Within r2SCAN+U+rVV10, Ni2FeO3F in C2/m, monoclinic is found to have a total spin moment of 5.00 μB per formula unit. Sc4Cr2O9 in P-3c1, trigonal was studied in r2SCAN+U, where its total spin moment equals 0.00 μB per formula unit. CeRhAs in Pnma, orthorhombic was studied in HSE06+D3, where its total spin moment equals 0.00 μB per formula unit. Within r2SCAN, CaRh5P3 in P4/nmm, tetragonal is found to have a total spin moment of 0.00 μB per formula unit. szomolnokite (FeSO4·H2O) in C2/c was studied in HSE06 (remark: in its own antiferromagnetic order), where its total spin moment equals 0.00 μB per formula unit. VFeP in Pnma was studied in r2SCAN, where its total spin moment equals 0.00 μB per formula unit. Within r2SCAN, SrLa3SbSe4 in P2/m is found to have a total spin moment of 0.00 μB per formula unit. Within r2SCAN, KNaBa2B12Se2 in I-4m2 is found to have a total spin moment of 0.00 μB per formula unit.